DFT results

TiVC2, (11-20) film, about 7 Å thick (on the ordered crystal's own axes), with W for the outermost V
functional: DFT-HSE06
electronic DOS in a window of about ±0.2 eV centered on the Fermi energy: 0.412 states/eV per atom

TaSnSSe3 [P3m1]
functional: LDA (VWN)
electronic DOS in a window of about ±0.2 eV centered on the Fermi energy: 0.559 states/eV per atom

W2Co3Ag3 [Amm2], under +0.75% shear between [100] and [001]
functional: DFT-r2SCAN
electronic DOS in a window of about ±0.2 eV centered on the Fermi energy: 0.965 states/eV per atom
E_strained − E_unstrained: 0.120 meV atom⁻¹
shear stress component: 0.383 GPa

Ta2CoSi2 [P4/mbm]
functional: DFT-HSE06
electronic DOS in a window of about ±0.2 eV centered on the Fermi energy: 0.392 states/eV per atom

SrAg2Al3 [P6/mmm]
functional: PBEsol+SOC
electronic DOS in a window of about ±0.2 eV centered on the Fermi energy: 0.302 states/eV per atom

W3Mo5 [P4mm], fixed Ta3Mo5 cell
functional: DFT (LDA)
remark: doubtful
electronic DOS in a window of about ±0.2 eV centered on the Fermi energy: 0.551 states/eV per atom

Ti4O5 [I4/m], +3% uniaxial strain along [001], other dimensions held
functional: DFT-r2SCAN
electronic DOS in a window of about ±0.2 eV centered on the Fermi energy: 0.405 states/eV per atom
E_strained − E_unstrained: 12.67 meV atom⁻¹
longitudinal stress in uniaxial tension (+) or compression (−): 12.87 GPa

VPt2S6 [P-3m1], at p = 4 GPa
functional: rev-vdW-DF2
electronic DOS in a window of about ±0.2 eV centered on the Fermi energy: 0.300 states/eV per atom
near-EF spin polarization: 67.64 %
maximum atom-resolved spin moment: 1.244 μB
spin-orbit-induced magnetic anisotropy energy (positive for an easy axis): 0.018 meV atom⁻¹
MAE per unit volume (positive for easy-axis anisotropy): 0.167 MJ/m³
element-resolved orbital moment for the most magnetic element: -0.027 μB

MoCd4 [Im-3m]
functional: DFT (LDA)
electronic DOS in a window of about ±0.2 eV centered on the Fermi energy: 0.797 states/eV per atom
near-EF spin polarization: -33.30 %
maximum atom-resolved spin moment: 1.241 μB

RhAgCu2 [Pmm2]
functional: DFT-HSE06
electronic DOS in a window of about ±0.2 eV centered on the Fermi energy: 0.408 states/eV per atom

HfTaS2Se2, free-standing 2D crystal, +4.8% equibiaxial in-plane strain
functional: DFT (LDA)
electronic DOS in a window of about ±0.2 eV centered on the Fermi energy: 0.438 states/eV per atom
E_strained − E_unstrained: 48.16 meV atom⁻¹
average in-plane stress σ2D (+ tensile, − compressive): 4.124 N/m

V2NbSe4Te2 [P-6m2]
functional: mBEEF
electronic DOS in a window of about ±0.2 eV centered on the Fermi energy: 0.385 states/eV per atom
near-EF spin polarization: 37.14 %
maximum atom-resolved spin moment: 1.400 μB

Ni3AuIn2 [P6/mmm], -2.4% biaxial strain in the (0001) plane
functional: DFT-r2SCAN
electronic DOS in a window of about ±0.2 eV centered on the Fermi energy: 0.758 states/eV per atom
E_strained − E_unstrained: 17.09 meV atom⁻¹
mean in-plane stress (negative in compression): -7.357 GPa

Hf2MoGe2 [P4/mbm]
functional: r²SCAN+SOC
electronic DOS in a window of about ±0.2 eV centered on the Fermi energy: 0.255 states/eV per atom

UPt [Cmcm], biaxial ε∥ = +2.4%, (001) plane
functional: WC
electronic DOS in a window of about ±0.2 eV centered on the Fermi energy: 2.180 states/eV per atom
Fermi velocity averaged over the Fermi surface: 1.438 10⁵ m/s
near-EF spin polarization: 30.66 %

La2Au(001) slab [Pnma], t_film = 14.1 Å
functional: DFT-HSE06
electronic DOS in a window of about ±0.2 eV centered on the Fermi energy: 0.809 states/eV per atom

MnCu4Hg5 [P4/mmm]
functional: DFT-PBEsol
electronic DOS in a window of about ±0.2 eV centered on the Fermi energy: 0.374 states/eV per atom
maximum atom-resolved spin moment: 3.665 μB
element-resolved orbital moment for the most magnetic element: -0.016 μB

CuGaGe [P4/nmm]
functional: DFT-HSE06
electronic DOS in a window of about ±0.2 eV centered on the Fermi energy: 0.317 states/eV per atom

In3NSb2 [I-4m2]
functional: HSEsol
electronic DOS in a window of about ±0.2 eV centered on the Fermi energy: 0.118 states/eV per atom

Pd3Cu2In [P-6m2]
functional: DFT-PBEsol
electronic DOS in a window of about ±0.2 eV centered on the Fermi energy: 0.997 states/eV per atom
GH: 41.50 GPa
aggregate Young's modulus Y (VRH): 113.8 GPa
elastic stiffness coefficient c11: 195.1 GPa
elastic stiffness coefficient c12: 128.2 GPa
elastic stiffness coefficient c13: 110.9 GPa

ZrScGa4 [P6/mmm]
functional: BEEF-vdW
electronic DOS in a window of about ±0.2 eV centered on the Fermi energy: 0.321 states/eV per atom

IrRh2Pt(11-20) slab [R-3m], t_film = 4.1 Å
functional: HSE12s
electronic DOS in a window of about ±0.2 eV centered on the Fermi energy: 1.208 states/eV per atom

BaNiPF [P4/nmm], biaxial ε∥ = -0.8%, (001) plane
functional: DFT (LDA)
electronic DOS in a window of about ±0.2 eV centered on the Fermi energy: 0.429 states/eV per atom

Ru7Al [P-6m2]
functional: BLYP
electronic DOS in a window of about ±0.2 eV centered on the Fermi energy: 0.797 states/eV per atom